r2SCAN+U run on chalcomenite (CuSeO3·2H2O) finished: antiferromagnetic ordering temperature = 20 K, mean-field transition temperature TMF = 32 K, TCW = -41 K, width of the magnon spectrum = 19 meV, maximum magnon propagation speed = 9.0 km/s, lowest spin-wave speed c_min = 4.6 km/s
r2SCAN+U+rVV10 run on Cu3(SeO3)2F2 (#12) finished: antiferromagnetic ordering temperature = 71 K, mean-field transition temperature TMF = 176 K, TCW = -166 K, width of the magnon spectrum = 125 meV, maximum magnon propagation speed = 28 km/s, lowest spin-wave speed c_min = 5.7 km/s
r2SCAN run on V2AlSb3 (#115) (remark: The state that began with all its spins parallel has lost its moments, and lies 2.7 meV per spin above this order in r2SCAN, which is far less than parallel spins do in the model. So its spins don't follow the model, and none of these values can be relied on) finished: antiferromagnetic ordering temperature = 89 K, mean-field transition temperature TMF = 114 K, width of the magnon spectrum = 141 meV, maximum magnon propagation speed = 66 km/s
r2SCAN run on Li2SrOs2O7 (#139) finished: antiferromagnetic ordering temperature = 581 K
r2SCAN run on CrPaO5 (#5) finished: antiferromagnetic ordering temperature = 26 K, mean-field transition temperature TMF = 41 K, TCW = 24 K, width of the magnon spectrum = 31 meV, maximum magnon propagation speed = 4.9 km/s, lowest spin-wave speed c_min = 2.2 km/s
r2SCAN run on AgCrHfS4 (#8) finished: antiferromagnetic ordering temperature = 38 K, mean-field transition temperature TMF = 101 K, TCW = 46 K, width of the magnon spectrum = 34 meV, maximum magnon propagation speed = 4.4 km/s
r2SCAN run on Y4CoSe3 (P2/c) finished: antiferromagnetic ordering temperature = 218 K, mean-field transition temperature TMF = 355 K
r2SCAN+U run on nickel(III) phosphate (#14) finished: antiferromagnetic ordering temperature = 52 K, mean-field transition temperature TMF = 108 K, TCW = -127 K, width of the magnon spectrum = 19 meV, maximum magnon propagation speed = 12 km/s, lowest spin-wave speed c_min = 2.1 km/s
r2SCAN run on AgTiMoO6 (P1) finished: antiferromagnetic ordering temperature = 88 K, mean-field transition temperature TMF = 129 K, TCW = -79 K, width of the magnon spectrum = 95 meV, maximum magnon propagation speed = 65 km/s, lowest spin-wave speed c_min = 9.2 km/s
r2SCAN run on Co2HfSi (#63) finished: antiferromagnetic ordering temperature = 561 K, mean-field transition temperature TMF = 808 K, TCW = -347 K, width of the magnon spectrum = 577 meV, maximum magnon propagation speed = 120 km/s, lowest spin-wave speed c_min = 72 km/s
r2SCAN+rVV10 run on FeIn2TeSe3 (#1) finished: antiferromagnetic ordering temperature = 21 K, mean-field transition temperature TMF = 30 K, TCW = -52 K, width of the magnon spectrum = 5.3 meV, maximum magnon propagation speed = 4.3 km/s, lowest spin-wave speed c_min = 0.88 km/s
r2SCAN+U+rVV10 run on Sr2PbMnCl8 (P2/m) finished: antiferromagnetic ordering temperature = 1.1 K, mean-field transition temperature TMF = 1.6 K, TCW = -1.3 K, width of the magnon spectrum = 0.18 meV
r2SCAN run on NaFeS2 (#12) finished: antiferromagnetic ordering temperature = 425 K, mean-field transition temperature TMF = 2090 K, TCW = -2460 K, width of the magnon spectrum = 248 meV, maximum magnon propagation speed = 100 km/s, lowest spin-wave speed c_min = 12 km/s
r2SCAN run on CoGa2S4 (I-4) finished: antiferromagnetic ordering temperature = 14 K, mean-field transition temperature TMF = 31 K, TCW = -39 K, width of the magnon spectrum = 6.1 meV, maximum magnon propagation speed = 4.8 km/s
r2SCAN run on FrAcMnSe3 (#63) finished: antiferromagnetic ordering temperature = 32 K, mean-field transition temperature TMF = 110 K, TCW = -141 K, width of the magnon spectrum = 13 meV, maximum magnon propagation speed = 8.8 km/s, lowest spin-wave speed c_min = 0.30 km/s
r2SCAN run on Nb6FePt (Pm-3) finished: antiferromagnetic ordering temperature = 365 K, mean-field transition temperature TMF = 475 K, width of the magnon spectrum = 100 meV
r2SCAN+U run on AgVO(AsO4) (#15) finished: antiferromagnetic ordering temperature = 14 K, mean-field transition temperature TMF = 36 K, TCW = 30 K, width of the magnon spectrum = 33 meV, maximum magnon propagation speed = 3.3 km/s, lowest spin-wave speed c_min = 0.77 km/s
r2SCAN run on Ba2CuHgO4 (P4/mmm) finished: antiferromagnetic ordering temperature = 186 K, mean-field transition temperature TMF = 392 K, TCW = -329 K, width of the magnon spectrum = 539 meV, maximum magnon propagation speed = 160 km/s, lowest spin-wave speed c_min = 14 km/s
r2SCAN+U run on KCrSnO4 (#6) finished: antiferromagnetic ordering temperature = 29 K, mean-field transition temperature TMF = 75 K, TCW = 31 K, width of the magnon spectrum = 23 meV, maximum magnon propagation speed = 3.0 km/s
r2SCAN+U run on FeIn2SnO6 (#1) finished: antiferromagnetic ordering temperature = 2.6 K, mean-field transition temperature TMF = 4.4 K, TCW = -4.9 K, width of the magnon spectrum = 0.63 meV, maximum magnon propagation speed = 0.44 km/s, lowest spin-wave speed c_min = 0.07 km/s
r2SCAN run on Fe2GeS4 (Pnma) finished: antiferromagnetic ordering temperature = 175 K, mean-field transition temperature TMF = 285 K, TCW = -420 K, width of the magnon spectrum = 57 meV
r2SCAN+U run on K3ZnMn2F9 (P-3m1) finished: antiferromagnetic ordering temperature = 36 K, mean-field transition temperature TMF = 68 K, TCW = -78 K, width of the magnon spectrum = 6.8 meV, maximum magnon propagation speed = 2.5 km/s, lowest spin-wave speed c_min = 1.8 km/s
r2SCAN+U run on BaCr2(P2O7)2 (#2) finished: antiferromagnetic ordering temperature = 7.9 K, mean-field transition temperature TMF = 12 K, TCW = 3.5 K, width of the magnon spectrum = 3.1 meV, maximum magnon propagation speed = 0.71 km/s, lowest spin-wave speed c_min = 0.34 km/s
r2SCAN run on Gd2ReO5 (#85) finished: antiferromagnetic ordering temperature = 3.7 K, mean-field transition temperature TMF = 7.9 K, TCW = -9.5 K, width of the magnon spectrum = 0.61 meV, maximum magnon propagation speed = 0.24 km/s
r2SCAN run on NbV2Al (P4/mmm) (remark: The state that began with all its spins parallel has lost its moments, and lies 179 meV per spin above this order in r2SCAN, which is far less than parallel spins do in the model. So its spins don't follow the model, and none of these values can be relied on; may be wrong, to judge by measurements) finished: antiferromagnetic ordering temperature = 2080 K, mean-field transition temperature TMF = 2640 K, TCW = -1540 K, width of the magnon spectrum = 814 meV, maximum magnon propagation speed = 210 km/s
r2SCAN run on SrPtGeO6 (#163) finished: antiferromagnetic ordering temperature = 291 K, mean-field transition temperature TMF = 526 K, TCW = 515 K, width of the magnon spectrum = 203 meV, maximum magnon propagation speed = 8.1 km/s, lowest spin-wave speed c_min = 1.2 km/s
r2SCAN run on potassium hexafluoroosmate(V) (#148) finished: antiferromagnetic ordering temperature = 3.2 K, mean-field transition temperature TMF = 4.4 K, TCW = -4.3 K, width of the magnon spectrum = 0.79 meV, maximum magnon propagation speed = 0.35 km/s
r2SCAN run on ordered Hf0.5Zr0.5Fe (#123) finished: antiferromagnetic ordering temperature = 498 K, mean-field transition temperature TMF = 584 K, TCW = 214 K, lowest spin-wave speed c_min = 41 km/s
r2SCAN+U run on Na5MnO4 (Pmn21) finished: antiferromagnetic ordering temperature = 7.5 K, mean-field transition temperature TMF = 10 K, TCW = 0.39 K, width of the magnon spectrum = 2.3 meV, maximum magnon propagation speed = 0.46 km/s
r2SCAN run on Gd6PoO12 (#148) finished: antiferromagnetic ordering temperature = 2.7 K, mean-field transition temperature TMF = 9.7 K, TCW = -27 K
r2SCAN+U run on CrTaO4 (Cmmm) finished: antiferromagnetic ordering temperature = 26 K, mean-field transition temperature TMF = 42 K, TCW = -2.6 K, width of the magnon spectrum = 13 meV, maximum magnon propagation speed = 2.9 km/s, lowest spin-wave speed c_min = 1.6 km/s
r2SCAN run on Mg14NiFeO16 (P4/mmm) finished: antiferromagnetic ordering temperature = 60 K, mean-field transition temperature TMF = 244 K, TCW = -215 K, width of the magnon spectrum = 69 meV, maximum magnon propagation speed = 24 km/s, lowest spin-wave speed c_min = 4.5 km/s